First-principles data

| Compound | Space group | Method | Remark | Result |
|---|---|---|---|---|
| GeSiSe3 | P21/c | HSE06+D3 | - | unit cell volume 505.6 Å³; number of formula units Z 4; volume per atom 25.28 Å³ |
| CuInSe$_2$ (copper indium diselenide) | P$\bar{4}$m2 | PBEsol | - | unit cell volume 96.56 Å³; number of formula units Z 1 |
| MoCo$_2$Al | P4/mmm | PBEsol | - | unit cell volume (Z = 1) 48.71 Å³ |
| CS3Cl4 | P-1 | r2SCAN+rVV10 | - | unit cell volume 443.4 Å³; number of formula units Z 2; volume per atom 27.71 Å³ |
| Pm$_4$HgSe$_3$ | I4/mmm | r2SCAN+rVV10 | - | unit cell volume (Z = 2) 426.7 Å³ |
| tetragonal barium titanate | - | r2SCAN | - | unit cell volume (Z = 1) 64.90 Å³ |
| K$_2$CdF$_2$Cl$_2$ | I4/mmm | vdW-DF2 | - | unit cell volume 393.5 Å³; number of formula units Z 2; volume per atom 28.10 Å³ |
| RbNbSe$_3$ | Cmc2$_1$ | PET-OMat-S (machine-learned potential) | - | unit cell volume (20 atoms) 619.0 Å³ |
| Ra3Ge2Si2Se | Ima2 | r2SCAN+rVV10 | - | unit cell volume 1055 Å³; number of atoms in the cell 32; volume per atom 32.98 Å³ |
| Sr$_8$Bi$_5$I | I$\bar{4}$ | r2SCAN | - | unit cell volume 1061 Å³; number of atoms in the cell 28; volume per atom 37.91 Å³ |
| TaNbO5 | Pm | PBEsol | - | unit cell volume (Z = 1) 95.87 Å³ |
| Ba2TlVO6 | R-3 | r2SCAN | doubtful | unit cell volume (hexagonal axes, Z = 3) 419.0 Å³; volume per atom 13.97 Å³ |
| Fr$_2$PtSe$_2$ | Immm | r2SCAN+rVV10 | - | unit cell volume 328.3 Å³; number of atoms in the cell 10 |
| MgCdGe$_2$As$_4$ | I$\bar{4}$ | HSE06 | - | unit cell volume 400.0 Å³; number of formula units Z 2 |
| NaV$_2$HS$_2$ | P4/mmm | r2SCAN+rVV10 | - | unit cell volume (6 atoms) 94.98 Å³ |
| BaP$_2$O$_6$ (barium metaphosphate) | C2 | r2SCAN | - | unit cell volume (18 atoms) 274.1 Å³ |
| Pb$_3$Cd$_2$Te$_5$ | R$\bar{3}$m | r2SCAN | - | unit cell volume (hexagonal axes) 961.7 Å³; number of atoms in the cell 30 |
| ZrVZn$_4$ | F$\bar{4}$3m | r2SCAN | - | unit cell volume (Z = 4) 367.2 Å³ |
| Na$_3$Ni$_2$OsO$_6$ | C2/m | r2SCAN+U | - | unit cell volume (24 atoms) 254.4 Å³ |
| Au2ZnAsS4 | I-42m | PET-OMAD-S (machine-learned potential) | - | unit cell volume 343.2 Å³; number of formula units Z 2 |
| Y$_4$HfN$_5$ | C2/m | r2SCAN | - | unit cell volume 277.6 Å³; number of atoms in the cell 20 |
| Ca2Pd2Pt | Immm | r2SCAN | - | unit cell volume 208.0 Å³; number of formula units Z 2 |
| MgZr$_2$Zn | P4/mmm | HSE06 | - | unit cell volume 80.14 Å³; number of formula units Z 1 |
| Ga$_3$AlP$_3$Sb | P3m1 | PET-OMAD-S+D3(BJ) (machine-learned potential) | - | unit cell volume 171.5 Å³; number of formula units Z 1 |
| Te$_2$O$_5$ (ditellurium pentoxide) | P2$_1$ | HSE06 | - | unit cell volume (14 atoms) 202.0 Å³; volume per atom 14.43 Å³ |
| Sr3Zn4Al2 | C2/m | r2SCAN | - | unit cell volume 449.6 Å³; number of atoms in the cell 18; volume per atom 24.98 Å³ |
| SiGe$_3$ | P$\bar{4}$m2 | GFN1-xTB (tight binding) | - | unit cell volume 94.88 Å³; number of atoms in the cell 4 |
| PbYBiSe$_4$ | P2/m | r2SCAN+rVV10 | - | unit cell volume 209.7 Å³; number of atoms in the cell 7; volume per atom 29.95 Å³ |
| C$_{16}$H$_{13}$BrN$_2$O$_5$Pd | P$\bar{1}$ | r2SCAN+rVV10 | - | unit cell volume (Z = 2) 786.6 Å³ |
| Sc$_3$CO$_2$ | C2/m | r2SCAN | - | unit cell volume 277.9 Å³; number of atoms in the cell 24 |
| ScInN$_2$ | P$\bar{4}$m2 | PW91+SOC | - | unit cell volume 61.25 Å³; number of atoms in the cell 4; volume per atom 15.31 Å³ |
| Ga$_2$TeS | Fmmm | PET-OMAD-S (machine-learned potential) | - | unit cell volume 756.3 Å³; number of formula units Z 8 |